Simulation summary

r2SCAN gives Lu<sub>5</sub>Pb<sub>3</sub>Ge in C2/m a magnetic moment per formula unit of 0.00 μB.
r2SCAN predicts that NaAlSeS in Cc has a total magnetic moment of 0.00 μB per formula unit.
r2SCAN gives MgInZrN<sub>3</sub> in Imm2 a total spin moment of 0.00 μB per formula unit.
r2SCAN-L gives La<sub>3</sub>FeRu<sub>2</sub>Co<sub>6</sub> in C2/m (remark: another spin order may be lower) a total spin moment of 9.71 μB/formula unit.
r2SCAN predicts that Pd<sub>13</sub>Sn<sub>2</sub> in P-1 has a net moment of 0.00 μB per formula unit.
r2SCAN predicts that MnFeCoAs in F-43m has a magnetic moment of 5.0 μB per formula unit.
r2SCAN+rVV10 gives CaTiN<sub>2</sub> in P4/nmm a net moment of 0.00 μB per formula unit.
r2SCAN gives Cu<sub>3</sub>Ni<sub>2</sub>VO<sub>6</sub> in C2/m a net magnetic moment per formula unit of 4.00 μB.
r2SCAN+rVV10 gives TlAgI2 in I4/mcm a magnetic moment per formula unit of 0.00 μB.
r2SCAN predicts that Lu3YS6 in Fdd2 has a total spin moment of 0.00 μB per formula unit.
r2SCAN predicts that LaCrGe<sub>3</sub> in P6<sub>3</sub>/mmc has a total magnetic moment per formula unit of 0.00 μB.
PBEsol predicts that Zn8Ga15ZrO32 in R-3m has a magnetic moment of 0.00 μB/formula unit.